Computed values

r2SCAN+U predicts that orthorhombic cadmium titanate in Pnma has a cell volume (Z = 4) of 220.2 Å³.